Within rVV10, C10H12Br2CuN4O2 in No. 2 (at 4 GPa) is found to have a highest spin moment of any atom of 0.478 μ_B.

Within r2SCAN+rVV10, GaSnSe3 in No. 36 is found to have a CIE L* of 64, a CIELAB a* of 4, a CIE 1976 b* coordinate of 1 and a CIELAB chroma C* of 4.

ordered SnI1.75Br0.25 in No. 156 was studied in r2SCAN+rVV10, where its effective mass of conduction electrons within the a–b plane equals 0.35 m0.

The 2p core orbital of vanadium in D022 VNi3 (reference: vanadium, in space group 229) was studied in DFT-r2SCAN, where its Fermi-level-referenced binding energy (BE) equals 513.26 eV, its shift in binding energy equals 1.16 eV, its ΔBE (initial-state contribution) equals 1.24 eV and its final-state relaxation component of ΔBE equals -0.09 eV.

Within sX-LDA, AcTlSe2 in No. 166 is found to have a calculated energy band gap of 2.15 eV.

Within DFT-r2SCAN, Yb4Ni6Al23 in No. 12 is found to have a N_5d(E_F) of Yb in states/(eV·Yb atom) of 0.34, a N_4f(E_F) of Yb in states/(eV·Yb atom) of 0.83, a N_3d(E_F) of Ni in states/(eV·Ni atom) of 0.15 and a N_3p(E_F) of Al in states/(eV·Al atom) of 0.15.

the In3Al2AsSb4(100) surface in No. 5 (14.9 Å film) was studied in r2SCAN+SOC (remark: doubtful: it includes the strain energy of another functional's geometry), where its specific surface energy equals 0.74 J/m².

Ga4TeSe3 in P63mc (at 300 K) was studied in r2SCAN+rVV10, where its lattice contribution to the thermal conductivity equals 12 W m⁻¹ K⁻¹, its lattice thermal conductivity without isotope scattering equals 13 W m⁻¹ K⁻¹, its polycrystalline lattice thermal conductivity (100 nm grain size) equals 6.1 W m⁻¹ K⁻¹, its lattice contribution to the thermal diffusivity equals 8.1 mm²/s, its isochoric volumetric heat capacity equals 1.51 MJ/(m³ K) and its heat-capacity-weighted anharmonic linewidth (% of frequency) equals 0.77.